Simulation summary

Ba2Cd2Cu4ZnHg [C222]
functional: HSE06
calculated band-gap energy: 0.00 eV

Zn4Pd2Sr [P42/mnm]
functional: r2SCAN
unsigned quadrupole coupling constant (QCC) of Pd: 194 MHz
highest Pd NQR frequency: 57.1 MHz
EFG Vzz (Zn): 4.77 ×10²¹ V/m²
Zn quadrupolar asymmetry parameter ηQ: 0.31
unsigned quadrupole coupling constant (QCC) of Zn: 14.1 MHz
highest Zn NQR frequency: 4.14 MHz

DyK3As2S8 [C2/c], (11-1) surface plane, a half-occupied layer of K termination above a half-occupied layer of K, a half-occupied layer of K and S
functional: r2SCAN+rVV10
E_surf: 0.28 J/m2

Al2CaTe4 [P4/nbm]
functional: r2SCAN and r2SCAN+rVV10
εs: 12.3

LuDyO3 [Ia-3], chemically disordered alloy
functional: r2SCAN
ΔEf: -3.88 eV per atom

GaEu [C2/m], (100) surface plane, Eu termination above Eu and 2 Ga
functional: r2SCAN
change in distance of the outermost Eu atoms from the slab midplane on relaxation: -0.16 Å

Zn4Si [I-42m]
functional: HSE06
mean atomic volume: 17.7 A^3/atom

LaY3V4O16 [C222]
functional: r2SCAN
root-mean-square displacement of La along one axis at 0 K: 0.032 Å
root-mean-square displacement of Y along one axis at 0 K: 0.036 Å
root-mean-square displacement of V along one axis at 0 K: 0.037 Å
root-mean-square displacement of O along one axis at 0 K: 0.061 Å

Li2V2F7 [P-1]
functional: r2SCAN+U
largest sphere-integrated spin magnetic moment: 1.88 μ_B

TiTa2Pd [P4mm]
functional: r2SCAN
average partial charge on titanium by Bader partitioning: 1.12 e
average partial charge on tantalum by Bader partitioning: 0.09 e
average partial charge on palladium by Bader partitioning: -1.30 e

WMoSc2Mg2O8 [C2/m], uniaxial strain ε = -0.75% along [010]
functional: HSE06
remark: not the ground state
d_max from O to its first coordination shell: 2.138 Å
average transverse strain: 0.251 %

Bi3In3Cd3SeS2 [Cm]
functional: PBEsol
compression modulus: 41 GPa